Computed values

[DFT (r2SCAN)] Sc4RhAg2In (R-3m): indium 5s occupation number per atom = 1.3, occupied In 5s band center relative to the Fermi level = -6.03 eV, indium 5p occupation number per atom = 2.9, occupied In 5p band center relative to the Fermi level = -2.33 eV
[DFT (r2SCAN)] LaNi2P4 (I4/mmm): lanthanum 5d occupation number per atom = 2.0, occupied La 5d band center relative to the Fermi level = -3.94 eV, lanthanum 4f occupation number per atom = 0.3, occupied La 4f band center relative to the Fermi level = -1.72 eV, nickel 3d occupation number per atom = 8.9, occupied Ni 3d band center relative to the Fermi level = -2.79 eV
[r²SCAN+rVV10] C16H6F4N4 (P21/c): carbon 2p occupation number per atom = 2.6, occupied C 2p band center relative to the valence band maximum = -5.03 eV, hydrogen 1s occupation number per atom = 0.6, occupied H 1s band center relative to the valence band maximum = -7.34 eV, nitrogen 2p occupation number per atom = 3.3, occupied N 2p band center relative to the valence band maximum = -5.11 eV
[r²SCAN+rVV10] Cs2CeUSe6 (Fm-3m): uranium 5f occupation number per atom = 2.8, occupied U 5f band center relative to the valence band maximum = -1.61 eV, selenium 4p occupation number per atom = 4.4, occupied Se 4p band center relative to the valence band maximum = -2.02 eV
[DFT (r2SCAN)] Ba2Pd8As (Amm2): arsenic 4p occupation number per atom = 3.7, occupied As 4p band center relative to the Fermi level = -4.06 eV
[DFT (r2SCAN)] Mg2Ag6Zn3 (C2/m): silver 4d occupation number per atom = 9.9, occupied Ag 4d band center relative to the Fermi level = -5.22 eV, zinc 3d occupation number per atom = 10, occupied Zn 3d band center relative to the Fermi level = -7.68 eV
[DFT (r2SCAN)] natisite-type Na2TiGeO5: oxygen 2p occupation number per atom = 5.0, occupied O 2p band center relative to the valence band maximum = -2.17 eV
[r²SCAN+rVV10] Ba2TiSe4 (P21/m): barium 5p occupation number per atom = 6.0, occupied Ba 5p band center relative to the valence band maximum = -12.34 eV, titanium 3d occupation number per atom = 2.7, occupied Ti 3d band center relative to the valence band maximum = -1.69 eV, selenium 4p occupation number per atom = 5.0, occupied Se 4p band center relative to the valence band maximum = -1.55 eV
[DFT (r2SCAN)] TlCuZrS3 (Cmcm): thallium 6s occupation number per atom = 1.9, occupied Tl 6s band center relative to the valence band maximum = -4.76 eV, thallium 6p occupation number per atom = 0.9, copper 3d occupation number per atom = 9.6, occupied Cu 3d band center relative to the valence band maximum = -2.41 eV, zirconium 4d occupation number per atom = 2.7
[DFT (r2SCAN)] La3Ir2B2N3 (I4/mmm): boron 2p occupation number per atom = 2.1, occupied B 2p band center relative to the Fermi level = -4.87 eV, nitrogen 2p occupation number per atom = 4.0, occupied N 2p band center relative to the Fermi level = -3.06 eV
[r²SCAN+U] Sr3CaMnTi3O12 (Pma2): manganese 3d occupation number per atom = 4.8, occupied Mn 3d band center relative to the valence band maximum = -4.14 eV, titanium 3d occupation number per atom = 1.9, occupied Ti 3d band center relative to the valence band maximum = -3.34 eV, oxygen 2p occupation number per atom = 5.1, occupied O 2p band center relative to the valence band maximum = -2.28 eV
[r²SCAN+U] Na2Cu7O2(SeO3)4Cl4 (P-1): oxygen 2p occupation number per atom = 5.0, occupied O 2p band center relative to the valence band maximum = -3.17 eV